PtPd4Nb5 in No. 123; r2SCAN meta-GGA; energy above hull 60 meV/atom; cohesive energy 5.81 eV/atom; states at Fermi level 0.71 per eV per atom; unenhanced Sommerfeld coefficient 16.8 mJ/(mol K²); density 11.19 g/cm³; formation energy with spin-orbit coupling -0.383 eV/atom
In2IrY8 in No. 12; r2SCAN meta-GGA; energy above hull 86 meV/atom; cohesive energy 4.51 eV/atom; states at Fermi level 0.75 per eV per atom; unenhanced Sommerfeld coefficient 19.4 mJ/(mol K²); density 6.01 g/cm³; formation energy with spin-orbit coupling -0.428 eV/atom
Ga2AuPd in No. 12; r2SCAN meta-GGA; energy above hull 69 meV/atom; cohesive energy 3.67 eV/atom; states at Fermi level 0.37 per eV per atom; unenhanced Sommerfeld coefficient 3.48 mJ/(mol K²); density 10.48 g/cm³; formation energy with spin-orbit coupling -0.378 eV/atom
Ir2RuLa6Cl3 in No. 12; r2SCAN+rVV10; energy above hull 0.0 meV/atom; cohesive energy 5.68 eV/atom; states at Fermi level 0.36 per eV per atom; unenhanced Sommerfeld coefficient 10.2 mJ/(mol K²); density 7.12 g/cm³; formation energy with spin-orbit coupling -1.394 eV/atom
CuRh2YB in No. 123; r2SCAN meta-GGA; energy above hull 60 meV/atom; cohesive energy 5.62 eV/atom; states at Fermi level 0.29 per eV per atom; unenhanced Sommerfeld coefficient 3.40 mJ/(mol K²); density 8.52 g/cm³
ScPdBaSe3 in No. 62; r2SCAN+rVV10; energy above hull 51 meV/atom; cohesive energy 4.83 eV/atom; states at Fermi level 0.30 per eV per atom; unenhanced Sommerfeld coefficient 4.20 mJ/(mol K²); density 5.86 g/cm³
Y8RhIn3 in P63mc; r2SCAN meta-GGA; energy above hull 0.0 meV/atom; cohesive energy 4.37 eV/atom; states at Fermi level 0.12 per eV per atom; unenhanced Sommerfeld coefficient 3.4 mJ/(mol K²); density 5.76 g/cm³
Cd2Rh5La15 in No. 160; r2SCAN meta-GGA; energy above hull 0.0 meV/atom; cohesive energy 4.54 eV/atom; states at Fermi level 0.96 per eV per atom; unenhanced Sommerfeld coefficient 49.7 mJ/(mol K²); density 7.10 g/cm³
Mn2K3O8 in No. 166; r2SCAN meta-GGA; energy above hull 0.0 meV/atom; cohesive energy 4.17 eV/atom; states at Fermi level 0.49 per eV per atom; unenhanced Sommerfeld coefficient 15.1 mJ/(mol K²); density 2.95 g/cm³
ordered Zr0.5Ti0.5 in No. 51; r2SCAN meta-GGA; energy above hull 51 meV/atom; cohesive energy 5.14 eV/atom; states at Fermi level 0.90 per eV per atom; unenhanced Sommerfeld coefficient 2.13 mJ/(mol K²); density 5.67 g/cm³
Sn5In5Ca2 in No. 2; r2SCAN meta-GGA; energy above hull 82 meV/atom; cohesive energy 2.92 eV/atom; states at Fermi level 0.44 per eV per atom; unenhanced Sommerfeld coefficient 12.4 mJ/(mol K²); density 6.27 g/cm³; formation energy with spin-orbit coupling -0.217 eV/atom
PtBa5N in No. 15; r2SCAN meta-GGA; energy above hull 77 meV/atom; cohesive energy 3.46 eV/atom; states at Fermi level 0.56 per eV per atom; unenhanced Sommerfeld coefficient 9.17 mJ/(mol K²); density 4.19 g/cm³; formation energy with spin-orbit coupling -0.486 eV/atom